Simulation summary

compound	theory	remark	result
MoN(11-20)/Tl₂BeF₄(100)	r²SCAN+rVV10	this method failed a lab check: work of separation	work of separation 1.15 J/m²
rhombohedral GeTe(11-20)/cubic LaAlO₃(110)	r²SCAN+rVV10	-	work of separation 0.576 J/m²; shortest distance across 1.93 Å; interface dipole 0.844 eV
CoPt(001)/NiAs(10-11)	r²SCAN+rVV10	-	work of separation 3.56 J/m²; shortest distance across 2.29 Å; contact potential -0.16 eV
K₂SO₄(001)/Zr₃GeO₈(101)	r²SCAN+rVV10	-	work of separation 0.92 J/m²; shortest distance across 2.22 Å; interface dipole -1.76 eV
Fm-3m TiN(100) on Pm-3n V3Si(100)	r²SCAN+rVV10	-	work of separation 2.60 J/m²; shortest distance across 1.93 Å; contact potential -0.898 eV
CaMg₂Sb₂(0001)/Cs₂GeF₆(111)	r²SCAN+rVV10	-	work of separation 0.230 J/m²; shortest distance across 2.14 Å; interface dipole 1.58 eV
BaPd(010)/MoP₂(021)	r²SCAN+rVV10	-	work of separation 1.36 J/m²; shortest distance across 2.38 Å; contact potential -2.65 eV
LaCuO₃(11-20)/WB₂(0001)	r²SCAN+rVV10	-	work of separation 5.80 J/m²; shortest distance across 2.08 Å; contact potential 0.879 eV
P63/mmc Mg(10-10) on P63/mmc NiAs(10-11)	r²SCAN+rVV10	-	work of separation 2.15 J/m²; shortest distance across 2.43 Å; contact potential -0.985 eV
tetragonal BaTiO₃(100)/Co₃O₄(100)	r²SCAN+rVV10	-	work of separation 2.37 J/m²; shortest distance across 1.78 Å
In(101) on a TiSi(210) (FeB type) substrate	r²SCAN+rVV10	-	work of separation 1.50 J/m²; work of adhesion (at most twice the metal's surface energy) 1.03 J/m²; contact angle 0 degrees; spacing 2.09 Å
ZrTe₂(0001)/Ti₂AlC(0001)	r²SCAN+rVV10	-	work of separation 2.06 J/m²; shortest distance across 2.66 Å; contact potential 0.223 eV
TiN(001) on TiSi2(010) (C54 structure)	r²SCAN+rVV10	-	work of separation 1.63 J/m²; work of adhesion (at most twice the metal's surface energy) 1.63 J/m²; contact angle 95 degrees; spacing 1.77 Å
tetragonal HfO₂(001)/Ca₂Si(001)	r²SCAN+rVV10	-	work of separation 1.30 J/m²; shortest distance across 2.32 Å; interface dipole 1.29 eV
Ibam SiS2(010) on P-4m2 AlGaAs2(001) [zincblende (100)]	r²SCAN+rVV10	-	work of separation 0.305 J/m²; shortest distance across 3.09 Å; interface dipole -0.696 eV
P63/mmc Ho(10-11) on Cmce P(010)	r²SCAN+rVV10	this method failed a lab check: work of separation	work of separation 2.45 J/m²
LiO(10-12)/RbBr(100)	r²SCAN+rVV10	-	work of separation 0.532 J/m²; shortest distance across 2.61 Å; interface dipole 0.979 eV
Pnma TiSi(210) on Fm-3m PbSe(100)	r²SCAN+rVV10	this method failed a lab check: work of separation	work of separation 0.93 J/m²
VNi₃(112)/hexagonal C(0001)	r²SCAN+rVV10	-	work of separation 0.868 J/m²; shortest distance across 2.07 Å; contact potential 0.927 eV
ScSi(001)/AlN(11-20), lattice match 2	r²SCAN+rVV10	this method failed a lab check: work of separation	work of separation 2.03 J/m²
1T'-MoTe₂(001)/Ni(110)	r²SCAN+rVV10	-	work of separation 1.67 J/m²; shortest distance across 2.46 Å; contact potential 0.399 eV
MgSe(100)/AlAs(110)	r²SCAN+rVV10	-	work of separation 0.722 J/m²; shortest distance across 2.60 Å; interface dipole -1.53 eV
Co₂MnSi(110)/Pt₃Ge(112)	r²SCAN+rVV10	-	work of separation 3.83 J/m²; shortest distance across 2.42 Å; contact potential -0.30 eV
CoPt(001)/Cu₂CdSiTe₄(001)	r²SCAN+rVV10	this method failed a lab check: work of separation	work of separation 1.84 J/m²
PtAs₂(100)/Li₃PO₄(101)	r²SCAN+rVV10	-	work of separation 0.466 J/m²; shortest distance across 1.93 Å; interface dipole 1.05 eV
SrSn(111)/ZrN(100)	r²SCAN+rVV10	-	work of separation 1.01 J/m²; shortest distance across 2.83 Å; contact potential 1.24 eV
R-3m PtCoO2(01-12) on P63/mmc Cr2AlC(10-10)	r²SCAN+rVV10	-	work of separation 2.49 J/m²; shortest distance across 1.91 Å; contact potential 0.56 eV
CuGaTe₂(103)/FeAs₂(010)	r²SCAN+rVV10	-	work of separation 0.881 J/m²; shortest distance across 2.40 Å; interface dipole -0.261 eV
I4/mmm Sr4P2O(101) on Fm-3m SrSe(100), fit 2	r²SCAN+rVV10	-	work of separation 0.727 J/m²; shortest distance across 3.02 Å; interface dipole -0.341 eV
Ag(100)/AgInO₂(01-12)	r²SCAN+rVV10	this method failed a lab check: work of separation	work of separation 1.22 J/m²
BP(110)/BaZnOS(110)	r²SCAN+rVV10	-	work of separation 1.78 J/m²; shortest distance across 1.50 Å; interface dipole 1.91 eV
F-43m SiGe(110) on R-3m NaYS2(10-14)	r²SCAN+rVV10	-	work of separation 0.572 J/m²; shortest distance across 2.30 Å; interface dipole 1.58 eV